{"compound": "tetragonal Rb2TeBr6", "method": "r2SCAN+rVV10", "stiffness matrix element C16 [GPa]": -1.5}
{"compound": "BiScO4", "space_group": "P2/c", "method": "DFT-HSE06", "computed electronic band gap [eV]": 2.6}
{"compound": "In2CO", "space_group": "R-3m", "method": "r2SCAN+rVV10", "ΔEf [eV per atom]": -0.2}
{"compound": "Ba2GeSb4S10", "space_group": "P42/mbc, #135", "system": "at 300 K", "method": "r2SCAN+rVV10", "phonon thermal conductivity [W/m-K]": 0.60, "lattice thermal conductivity without isotope scattering [W/m-K]": 0.61, "phonon thermal conductivity for a grain size of 100 nm [W/m-K]": 0.52, "phonon thermal diffusivity [mm²/s]": 0.41, "volumetric heat capacity at constant volume [MJ/(m³ K)]": 1.48, "heat-capacity-weighted anharmonic linewidth-to-frequency ratio in percent": 4.7}
{"compound": "AgIn5Se8", "space_group": "P-42m, #111", "method": "r2SCAN+rVV10", "crystallographic density Dx [g/cm³]": 5.50, "ΔE vs. competing phases [meV/atom]": 5, "cohesive energy [eV per atom]": 3.33}
{"compound": "Be3SO2", "space_group": "Cmc21, #36", "method": "SevenNet-l3i5 (machine-learned potential)", "shear modulus (VRH average) [GPa]": 87.68, "VRH-averaged elastic modulus E [GPa]": 218.2, "highest Γ-point phonon frequency of the simulation cell [1/cm]": 767.7, "ΔH_mix relative to BeO (P63mc) and BeS (P63mc) [meV/atom]": 198.5, "Poisson's ratio (Voigt–Reuss–Hill average)": 0.244, "aggregate compressional wave velocity VP [km/s]": 9.623}
{"compound": "L12 ZrPt3", "space_group": "Pm-3m", "system": "holes", "method": "r2SCAN with spin–orbit coupling", "remark": "The undoped crystal's own electrons and holes change the coefficient by 10 μV/K or more up to 10²⁰ per cm³ at 300 K, up to 10²⁰ at 600 K and up to 10²⁰ at 900 K, and the second set's often at heavier doping and lower temperature too. Those values, of which some even have their sign reversed, hang on the overlap, and on giving electrons and holes the same relaxation time. HSE06 gives these bands no gap", "peak relaxation-time-normalized power factor at room temperature [×10¹⁰ W/(m K² s)]": 0.39, "peak relaxation-time-normalized power factor at 600 K [×10¹⁰ W/(m K² s)]": 0.25, "peak relaxation-time-normalized power factor at 900 K [×10¹⁰ W/(m K² s)]": 0.83}
{"compound": "EuLa2Ga3", "space_group": "P4/mmm, #123", "method": "PET-OMat-S (machine-learned potential)", "volume per atom [Å³ per atom]": 27}